Calculated properties

crystal & space group & functional & conventional cell volume [Å³] & number of formula units Z \\
\hline
VTaGe & I4/mmm & HSE12s & 191.3 & 4 \\